Simulation summary

[r²SCAN+rVV10] ZrO2 (001) [P4_2/nmc] deposited on Cu (100) [Fm-3m] (remark: this method missed its lab check): optical dielectric constant of the film along the surface normal = 4.69